An Y–Ti defect pair (YZr–TiZr) in monoclinic ZrO₂ was studied in PBE0 (remark: the host may rearrange around Ti_Zr–Y_Zr(+1)), where its binding energy (positive if they attract) (Ti_Zr(+1) + Y_Zr(0) → Ti_Zr–Y_Zr(+1)) equals 0.35 eV.

Within r²SCAN+rVV10, rhombohedral RbYSe₂ (space group R-3m, #166) is found to have an energy above hull of 0.0 meV/atom, a cohesive energy of 4.69 eV/atom and a density of 4.57 g/cm³.